Calculated properties

BEEF-vdW run on Sr2Ir2GaGe (No. 99) finished: cell volume (Z = 1) = 143.4 Å³